DFT results

Within PBEsol, RuNiSi₂ [#4] is found to have a unit-cell volume (8 atoms) of 95.68 Å³ and a volume per atom of 11.96 Å³.
Mo₅Ru₃ [#65] was studied in HSE06, where its unit cell volume (16 atoms) equals 235.8 Å³.
PbHgSe [#67] was studied in r²SCAN+rVV10, where its volume of the conventional unit cell equals 337.3 Å³ and its number of formula units Z equals 4.
Within optB88-vdW, PbFCl-type BaFI is found to have a unit cell volume (6 atoms) of 178.0 Å³.
Within r2SCAN, Na2FeP [P4/nmm] is found to have a volume of the unit cell of 172.6 Å³ and a number of formula units Z of 2.
Within optB88-vdW, Sr₂AuP [#160] is found to have a unit-cell volume (hexagonal axes, Z = 3) of 379.6 Å³.
Within r2SCAN, K₂Ca₆Si₄O₁₅ [#13] is found to have a conventional cell volume of 702.0 Å³ and a number of formula units Z of 2.
Ti₂Mn₂Ir₂GaAl [#115] was studied in PET-OMat-S (machine-learned potential), where its unit-cell volume equals 109.5 Å³ and its number of atoms in the cell equals 8.
KF3 [Pnnm] was studied in r²SCAN+rVV10, where its unit cell volume equals 129.5 Å³ and its number of formula units Z equals 2.
ScIrRuAs2 [F222] was studied in r2SCAN, where its unit cell volume (20 atoms) equals 335.8 Å³.
Within r2SCAN, MgPt₄ [#87] is found to have a unit cell volume of 153.4 Å³ and a number of atoms in the cell of 10.
Within r²SCAN+rVV10, Al₂Si₂O₅(OH)₄·H₂O [#1] is found to have a unit cell volume of 194.8 Å³, a number of atoms in the cell of 20 and a volume per atom of 9.740 Å³.